DFT results

RhAg₅Br₁₂ [C2/m] by r2SCAN+rVV10 → site moments (Rh) 0.10 μB
HfLi₄F₈ [Pnma] by HSE06 hybrid DFT → calculated band gap 9.40 eV
Pd₂BaP₂ [I4/mmm], spin-orbit: if heavy by r2SCAN with the coupling to phonons → Sommerfeld coefficient γ in r2SCAN, with any correction for spin-orbit coupling 12.19 mJ/(mol K²)
Sr2PtZn [Amm2] by r2SCAN meta-GGA → plasma frequency 3.74 eV, rms Fermi velocity 5.50 ×10⁵ m/s, resistivity times mean free path 20.7 ×10⁻¹⁶ Ω m², lowest plasma frequency 2.96 eV, highest plasma frequency 4.47 eV, resistivity times mean free path along best axis 16.0 ×10⁻¹⁶ Ω m²
rutile GeO₂ [P4₂/mnm], pair made of a Sb-on-Ge substitution and an As-on-Ge substitution by r2SCAN meta-GGA → transition level above valence band (+2/0) 2.28 eV
SrB₄S₇ [Pmn2₁], 300 K by r2SCAN meta-GGA → lattice thermal conductivity 4.5 W/(m K), isotopically pure lattice thermal conductivity 4.6 W/(m K), lattice thermal conductivity in 100 nm grains 3.1 W/(m K), lattice thermal diffusivity 2.3 mm²/s, isochoric heat capacity 1.90 MJ/(m³ K), heat capacity weighted anharmonic linewidth percent of frequency 1.1
RuSiSe [Pmn2₁] by r2SCAN+rVV10 → energy of formation -0.43 eV per atom
Pr₂O₂Te [I4/mmm], 300 K by r2SCAN meta-GGA → frequency below which heat is carried in 100 nm grains (50%) 84 cm-1, frequency below which heat is carried in 100 nm grains (90%) 386 cm-1